Calculated properties

Formula & Symmetry & Case & Theory & Remark & Result & experiment \\
\hline
antiperovskite Mn₃InN & - & - & r2SCAN & - & shear modulus 63 GPa; Young's modulus 156 GPa & - \\
orthorhombic SrSnO₃(010)/tetragonal Cu₂CdGeSe₄(001) & - & - & r²SCAN+rVV10 & - & work of separation 0.84 J/m²; shortest distance across 2.01 Å; interface dipole 0.43 eV & - \\
Ta₂Au₂C & R3̄m, rhombohedral & - & r2SCAN & - & density 16.59 g/cm³; mean distance to the nearest neighbour 2.440 Å; lattice constant a 3.130 Å; lattice constant c 27.18 Å; mean distance from the Ta site to its 3 nearest neighbours 2.183 Å & - \\
Ge(001) contacted by Pt₃Sn & - & - & r²SCAN with HSE06 band edges & this method failed its lab check & electron barrier 0.73 eV; hole barrier -0.07 eV & - \\
CaSc3Se4 & P4/mmm & - & r2SCAN & - & states at the Fermi level per eV per atom of its element (Ca 3d) 0.18; states at the Fermi level per eV per atom of its element (Sc 3d) 1.16; states at the Fermi level per eV per atom of its element (Se 4p) 0.059 & - \\
RaGdAgSe₃ & Cmcm, orthorhombic & - & r²SCAN+rVV10 shifted to the HSE06 gap & - & computed onset above band gap 0.50 eV; onset of direct absorption at 10 per μm 3.23 eV; direct absorption at 589 nm 0.00 per μm; efficiency of an ideal solar cell 0.5 μm thick by direct absorption 8.0 % & - \\
LaYO2(CN2) & P3m1 & - & r2SCAN & - & highest polar longitudinal frequency 2206 cm-1 & - \\
MgNi₂O₃ & P3̄m1, trigonal & T/K = 600 & r²SCAN+U & - & lattice thermal conductivity within one 100 nm grain (a) 8.4 W/(m K); lattice thermal conductivity within one 100 nm grain (b) 8.4 W/(m K); lattice thermal conductivity within one 100 nm grain (c) 5.5 W/(m K) & - \\
Rh₃Se₂ & C2/c, monoclinic & - & r2SCAN & - & permittivity at 633 nm (ε1) 2.3; permittivity at 633 nm (ε2) 26 & - \\
SrAuAl₃ & I4mm, tetragonal & - & r2SCAN & - & shear modulus 41 GPa; Young's modulus 104 GPa & - \\
BS & Fmm2 & - & SevenNet-0+D3(BJ) (machine-learned potential) & - & lowest optical phonon at the zone centre (negative if imaginary) 122.9 cm⁻¹ & - \\
trigonal SnSe₂(0001)/cubic MgSe(100) junction & - & - & r²SCAN+rVV10 with HSE06 band edges & - & valence offset (film less substrate) -0.84 eV; conduction offset (film less substrate) -2.11 eV & - \\
Zr₃Ga & Pm3̄m, cubic & - & HSE06 & doubtful: it includes the strain energy of another functional's geometry & formation energy -0.3 eV/atom & - \\
Li2O & Fm-3m & - & PBEsol0 & - & computed smallest direct gap 7.990 eV & - \\
HfPt₂Ga & P6₃/mmc, hexagonal & - & r2SCAN & without LO-TO splitting & highest zone-center phonon 223 cm-1 & - \\
HfOS & P2₁3, cubic & wavelength: 193 & HSE06 with independent particles, at long wavelengths & - & long-wave refractive index by independent particles on HSE06's bands 2.44; long-wave birefringence by independent particles on HSE06's bands 0.000 & - \\
La₃PdO & Pnma, orthorhombic & - & r2SCAN & - & plasma frequency 2.10 eV; rms Fermi velocity 2.43 ×10⁵ m/s; resistivity times mean free path 29.1 ×10⁻¹⁶ Ω m²; lowest plasma frequency 1.99 eV; highest plasma frequency 2.26 eV; resistivity times mean free path along best axis 26.5 ×10⁻¹⁶ Ω m² & - \\
HfNi₂B₂ & I4/mmm, tetragonal & - & r2SCAN & - & computed band gap 0.0 eV & - \\
In₂SnBi₂ & C2/m, monoclinic & -1% (100) biaxial strain & HSE06 & doubtful & density of states within about 0.2 eV of the Fermi level 0.411 states/eV per atom & - \\
UAs & R3̄m, rhombohedral & - & PBEsol & - & plasma energy (carriers by spin, majority) 1.4 eV; states at Fermi level (carriers by spin, majority) 2.08 per eV per atom; electron phonon coupling lambda (carriers by spin, majority) 0.23; transport electron phonon coupling (carriers by spin, majority) 0.21; plasma energy (carriers by spin, minority) 3.0 eV; states at Fermi level (carriers by spin, minority) 0.45 per eV per atom & - \\
LiClO₄ & Pnma, orthorhombic & - & HSEsol & - & formation energy -0.7 eV/atom & formation enthalpy = -382.2 kJ/mol (298 K) \\
NiAs-type AlP & - & neutral phosphorus on the aluminum site, simulation box of 72 atoms & HSE06 & - & density of states within about 0.4 eV of the Fermi level 0.091 states/eV per atom & - \\
MgGaF5 & C2221 & - & r2SCAN & - & isochoric specific heat at 298 K 0.745 J/(g K) & - \\
PuHSe & P6̄m2, hexagonal & - & r2SCAN & - & nearest neighbours (Pu–H) 2.27 Å; nearest neighbours (Pu–Se) 3.02 Å & - \\
KDyS2 & R-3m & at 300 K & r²SCAN+rVV10 & - & cubic forces at classical thermal displacements percent of harmonic 20; four phonon percent of heat carrying phonons scattering 7; tunnelling percent of conductivity 1 & - \\
CsNaPb₂I₆ & R3, rhombohedral & - & r²SCAN+rVV10 & - & mean Bader charge (Cs) 0.84 e; mean Bader charge (Na) 0.88 e; mean Bader charge (Pb) 1.02 e; mean Bader charge (I) -0.63 e & - \\
PtSSe & P3m1, trigonal & +1.5% (0001) biaxial strain & r²SCAN+rVV10 & - & volume 20 Å³/atom & - \\
Ca₂Rh₃PtSb₄ & P4̄m2, tetragonal & - & r2SCAN & - & states at Fermi level with spin-orbit coupling 0.51 per eV per atom & - \\
YNi₄P₃ & P4/mmm, tetragonal & - & r2SCAN & - & wavelength (dip in reflectance) 440 nm; reflectance (dip in reflectance) 39 % & - \\
GaTi₄Te₈ & F4̄3m, cubic & - & r²SCAN+rVV10 & - & magnetic moment 0.0 μB/atom & - \\
Si(001) contacted by IrSi, with interfacial Ge & - & - & r²SCAN with HSE06 band edges & this method failed its lab check & electron barrier 0.65 eV; hole barrier 0.47 eV & - \\
C₉H₉NO₃S & P1̄, triclinic & - & r²SCAN+rVV10 shifted to the HSE06 gap & - & refractive index at long wavelengths 1.78; electronic permittivity 3.18; refractive index at 589 nm 1.84; birefringence at long wavelengths 0.336; birefringence at 589 nm 0.409; Abbe number 16 & - \\